Simulation summary

Calculations on YbCaCs$_{2}$Sb$_{2}$ in P$\bar{4}$m2 with r²SCAN+rVV10 yield an electron effective mass in the ab plane of 0.33 mₑ and an effective mass of electrons along the crystallographic c axis of 0.78 mₑ. Calculations on LuO(IO3) in Pca21 with r²SCAN+rVV10 yield a formation enthalpy of -1.91 eV per atom. Calculations on Cs$_{5}$SiBiAs$_{2}$ in Pnma with Boltzmann equation in r²SCAN yield an off-diagonal share of the lattice thermal conductivity at 300 K from r2SCAN Boltzmann transport of 53.81 %, a ratio of largest to smallest principal lattice thermal conductivity at 300 K from the phonon Boltzmann equation at the r²SCAN level of 1.65, a lattice thermal conductivity along the least conductive direction at 300 K (BTE, r2SCAN) of 0.17 W m⁻¹ K⁻¹, a r2SCAN BTE mode-averaged phonon linewidth normalized by frequency at 300 K of 6.54 % and an average lattice thermal conductivity at 300 K (r2SCAN) of 0.22 W m⁻¹ K⁻¹. Calculations on Ni$_{4}$MoHf$_{5}$ in P4/mmm with HSE06 hybrid DFT yield a volume of 16.5 Å^3/atom. Calculations on tungsten diarsenide in C2/m with r²SCAN with the coupling to phonons yield a r2SCAN Sommerfeld coefficient of 3.65 mJ/(mol K²). With r2SCAN meta-GGA, we obtain for Zn$_{7}$AuCu$_{5}$ in Imm2 an unscreened free-carrier plasma energy ħω_p of 6.18 eV, a minimum unscreened plasma energy over polarizations of 5.83 eV, a position of the lowest plasmon resonance of 12.42 eV, a negative of the ratio of the real to the imaginary part of the permittivity at 633 nm of 0.71, a solar absorptance at zero transmittance of 25 % and a luminous transmittance T$_{lum}$ for a 10 nm thin film of 16 %. Calculations on Bi$_{4}$PbTe$_{7}$ in P$\bar{3}$m1 with r²SCAN+rVV10 yield a m$_{h}$ (∥ ab) of 0.20 mₑ and a m$_{h}$* (∥ c) of 1.2 mₑ. With r²SCAN+rVV10, we obtain for Tl2ZrI4Cl2 in C2/m a hole mass along the b-axis of 0.58 mₑ, a m$_{h}$* (∥ c) of 0.74 mₑ and a m$_{h}$* (⊥ bc plane) of 13 mₑ. Calculations on RuFeCrSi in F$\bar{4}$3m with r2SCAN meta-GGA yield a formation enthalpy of -0.26 eV per atom. Calculations on TaPdBa$_{2}$O$_{6}$ in Fm$\bar{3}$m with r2SCAN meta-GGA yield a volume of 13.8 Å^3/atom. Calculations on non-crystalline Si$_{0.79}$Al$_{0.21}$O$_{1.219}$N$_{0.451}$ with r²SCAN+rVV10 (remark: a learned potential made the glass; this method failed its lab check; its conductivities tend to be low) yield a κ$_{AF}$(300 K) of 1.01 W m⁻¹ K⁻¹ and a 300 K thermal diffusivity of 0.544 mm²/s. With r2SCAN meta-GGA, we obtain for Al$_{4}$PtRhY$_{2}$ in Amm2 a single-crystal elastic constant C11 of 152 GPa, a single-crystal elastic constant C12 of 95.3 GPa, a single-crystal elastic constant C13 of 54.4 GPa, a single-crystal elastic constant C22 of 189 GPa, a single-crystal elastic constant C23 of 74.2 GPa and a single-crystal elastic constant C33 of 130 GPa. Calculations on In$_{8}$Au$_{3}$Ni in Pm$\bar{3}$m with r2SCAN meta-GGA (remark: doubtful) yield a formation energy referenced to the Fm$\bar{3}$m phases of AuIn$_{2}$ and NiIn$_{2}$ of -1.129 meV/atom. Calculations on TmHo$_{3}$Na$_{4}$Se$_{8}$ in R$\bar{3}$m with r²SCAN+rVV10 yield a m$_{e}$* of 0.52 mₑ. With r²SCAN+rVV10 with HSE06 band edges, we obtain for a Mn_Cu center in AgCuAl2Te4 in No. 82 a full width at half maximum of the emission band at 300 K for hole capture at charge 0 of 0.20 eV. With r²SCAN+U, we obtain for åkermanite-type CoBa$_{2}$Ge$_{2}$O$_{7}$ a Ba RMS displacement per axis at 0 K of 0.038 Å, a Co RMS displacement per axis at 0 K of 0.043 Å, a Ge RMS displacement per axis at 0 K of 0.037 Å and an O RMS displacement per axis at 0 K of 0.062 Å. With r²SCAN+rVV10 with HSE06 band edges, we obtain for the magnesium heptaboride (010)/copper indium sulfide (101) heterointerface a valence band offset E$_{v}$(MgB$_{7}$) − E$_{v}$(CuInS$_{2}$) of -0.122 eV and a conduction band offset E$_{c}$(MgB$_{7}$) − E$_{c}$(CuInS$_{2}$) of 0.843 eV. With SCAN, we obtain for AuSr$_{2}$N in R3m (remark: doubtful: it includes the strain energy of another functional's geometry) a formation enthalpy of -0.79 eV per atom. With r2SCAN meta-GGA, we obtain for Zn$_{2}$La$_{3}$Ge$_{4}$ in C2/m a DOS at the Fermi level of 0.33 per eV per atom. With HLE16, we obtain for a neutral missing Mg atom (site 3 of 3) in Zn$_{3}$Cd$_{2}$Mg$_{3}$O$_{8}$ in Pm (32 atoms per supercell) a calculated widest band gap in the vicinity of the Fermi level of 2.038 eV and a calculated energy separation between the highest filled and lowest empty states of 0.021 eV. With r²SCAN+rVV10, we obtain for Al5BiP4 in No. 36 a calculated density of 3.49 g/cm^3, an energy above the lowest-energy combination of other phases of 52 meV/atom and a cohesive energy of 4.08 eV per atom. Calculations on Sn$_{3}$Pt$_{2}$PdY$_{2}$La in Amm2 with r2SCAN meta-GGA yield a volume-normalized absorption cross section of a small nanosphere in water (400–700 nm) of 14 μm²/μm³ and a volume-normalized absorption cross section of a small nanosphere in water (700–1350 nm) of 4.0 μm²/μm³. With r²SCAN+U+rVV10, we obtain for MnMgRbBr$_{5}$ in C2/c a m$_{e}$* of 0.59 mₑ. With r²SCAN+rVV10, we obtain for silicon diselenide in I4/mcm a m$_{h}$ (∥ ab) of 1.7 mₑ and a m$_{h}$* (∥ c) of 1.3 mₑ.